crystal; symmetry; functional; result
β-copper(II) orthovanadate; -; r²SCAN; "stiffness coefficient c11 230 GPa; stiffness coefficient c12 109 GPa; stiffness coefficient c13 54.3 GPa; stiffness coefficient c22 216 GPa; stiffness coefficient c23 47.5 GPa; stiffness coefficient c33 59.3 GPa"
Pt(NH3)2Cl2; P-1; r²SCAN+rVV10; "stiffness coefficient c44 5.5 GPa; stiffness coefficient c55 4.6 GPa; stiffness coefficient c66 7.7 GPa; stiffness coefficient c14 -0.8 GPa; stiffness coefficient c15 -0.4 GPa; stiffness coefficient c16 -2.9 GPa"